DFT results

Within r2SCAN meta-GGA, MgSnSeO6 (P312, #149) is found to have a static dielectric constant κ of 11.0.
Within r2SCAN meta-GGA, SrNiC2 (Amm2, #38) is found to have a static dielectric constant κ of 16.1.
RbTlSe (R3m, #160) was studied in GGA-PBEsol, where its static dielectric constant κ equals 9.8.
Within r2SCAN and r2SCAN+rVV10, TeS2 (C2) is found to have a static dielectric constant κ of 10.9.
CaGe4O9 (C2) (+1% biaxial strain in the (010) plane, other dimensions held) was studied in r2SCAN meta-GGA, where its static dielectric constant κ equals 11.8.
Within r2SCAN meta-GGA, GaAlAsP (R3m, #160) is found to have a static dielectric constant κ of 11.1.
Within r2SCAN meta-GGA, MgGaAlS4 (Imma, #74) is found to have a static dielectric constant κ of 12.0.
Within r2SCAN meta-GGA, LiErO2 (P21/c, #14) is found to have a static dielectric constant κ of 13.1.
Within GGA-PBEsol, CsNaMg2P2 (P4mm, #99) (remark: doubtful) is found to have a static dielectric constant κ of 13.1.
Within r2SCAN+rVV10 and HSE06, MnS6F2 (C2/m, #12) is found to have a static dielectric constant κ of 7.1.
Within r2SCAN meta-GGA, Ag2Cr2O7 (P-1) is found to have a static dielectric constant κ of 10.1.
SrZn2WN4 (I-42m, #121) was studied in r2SCAN meta-GGA, where its static dielectric constant κ equals 15.0.
Within PBEsol+U, SrV3O7 (Pmmn) is found to have a static dielectric constant κ of 8.5.
Within GGA-PBEsol, HgMgS2 (P3m1, #156) (remark: doubtful) is found to have a static dielectric constant κ of 12.0.
Within r2SCAN and r2SCAN+rVV10, Ca4As2Se (Fd-3m, #227) is found to have a static dielectric constant κ of 9.0.
Within r2SCAN+U and HSE06, Er2Co(SO4)2(TeO3)2 (P-1, #2) is found to have a static dielectric constant κ of 8.6.